DFT results

La2Sb (P4/nmm)
functional: DFT (r2SCAN)
volume of the conventional unit cell: 200.8 Å³
number of atoms in the cell: 6
volume per atom: 33.47 Å³

barium yttrium tungsten arsenide Ba₃YWAs₅ (P-62m, No. 189)
functional: DFT (r2SCAN)
unit cell volume (20 atoms): 595.4 Å³